DFT results

r²SCAN gives alpha-W2PrLiO8 a density of 6.76 g cm⁻³ and an energy relative to competing phases of -7 meV per atom.
r²SCAN predicts that InAuTh [F-43m] has a density of 11.02 g cm⁻³, an energy relative to competing phases of -73 meV per atom and a cohesion energy of 4.65 eV per atom.
r²SCAN+U+rVV10 predicts that MoO5P [P4/n] has a density of 4.32 g cm⁻³ and an energy relative to competing phases of -43 meV per atom. Measurements on it find a density of 4.19 g/cm³ (single crystal, X-ray density, X-ray diffraction).
r²SCAN+rVV10 gives 85ZrO2-15HfO2 glass (mol%) (remark: a learned potential made the glass) a density of 6.08 g cm⁻³.
r²SCAN predicts that FeCo4Ga5 [P4/mmm] has a density of 8.93 g cm⁻³, an energy relative to competing phases of 75 meV per atom, a cohesion energy of 3.92 eV per atom and a density of states at the Fermi level of 0.23 per eV per atom.
r²SCAN gives Sn2Au [Cmce] (NSP calculation) a density of 9.78 g cm⁻³, a cohesion energy of 3.32 eV per atom and a density of states at the Fermi level of 0.409 per eV per atom. Experiment gives Sn2Au (ε, orthorhombic, Pbca) a density of 10.07 g/cm³.
r²SCAN predicts that UPd2Al3 [P6/mmm] has a density of 8.33 g cm⁻³.
r²SCAN predicts that Be4TaN4 [P63/mmc] has a density of 6.35 g cm⁻³, an energy relative to competing phases of 166 meV per atom, a cohesion energy of 5.78 eV per atom and a density of states at the Fermi level of 0.23 per eV per atom.